First-principles data

Task: estimate the r2SCAN with HSE06 band edges result for Bi vacancy in BiCdS2Br (C2/m).
Answer: emission width at 300 K (electron capture at charge -2) 0.52 eV

Task: estimate the r2SCAN+rVV10 with HSE06 band edges result for interstitial Li in rhombohedral SbI3 (R-3) (remark: further charges may be stable).
Answer: emission width at 300 K (hole capture at charge 0) 0.45 eV

Task: estimate the r2SCAN+rVV10 with HSE06 band edges result for a Te-on-Zn antisite in cubic ordered Mg0.75Zn0.25Te (P-43m).
Answer: emission width at 300 K (hole capture at charge -1) 0.50 eV

Q: What does r2SCAN+rVV10 with HSE06 band edges give for substitutional Sb on the Sn site in tetragonal AgCuCdSnSe4 (I-4)?
A: The emission width at 300 K (hole capture at charge 0) is 0.20 eV.

Q: What does r2SCAN with HSE06 band edges give for a vacancy on the Li sublattice in rhombohedral Li7TaO6 (R3) (Wyck. 9b, frac. coords. 0.02 0.73 0.56) (remark: further charges may be stable)?
A: The emission width at 300 K (electron capture at charge 0) is 0.77 eV.

Q: What does HSE06 give for substitutional N on the O site in calcio-olivine (Ca2SiO4) (4c (0.41, 0.25, 0.25))?
A: The emission width at 300 K (electron capture at charge 0) is 0.75 eV.

Q: What does r2SCAN with HSE06 band edges give for Se vacancy in Ca3SeS2 (P-3m1) (remark: further charges may be stable)?
A: The emission width at 300 K (electron capture at charge +2) is 0.41 eV.

Q: What does r2SCAN with HSE06 band edges give for a vacancy on the Sr sublattice in monoclinic SrSnV2O8 (C2/c) (remark: further charges may be stable)?
A: The emission width at 300 K (electron capture at charge -1) is 0.63 eV.

Q: What does r2SCAN with HSE06 band edges give for Ga on Ag's site in chalcopyrite AgGaS2 (I-42d) (remark: further charges may be stable)?
A: The emission width at 300 K (hole capture at charge +1) is 0.47 eV.

Q: What does r2SCAN with HSE06 band edges give for N vacancy in BaSiN2 (Cmce) (site 8f at 0 0.1 0.42)?
A: The emission width at 300 K (hole capture at charge 0) is 0.59 eV.

Q: What does r2SCAN+rVV10 with HSE06 band edges give for substitutional Al on the Mg site in monoclinic Cu2MgSiTe3S (Cm)?
A: The emission width at 300 K (hole capture at charge 0) is 0.29 eV.

Q: What does r2SCAN with HSE06 band edges give for substitutional Al on the Ti site in triclinic ordered Hf0.875Ti0.125O2 (P1)?
A: The emission width at 300 K (electron capture at charge 0) is 0.71 eV.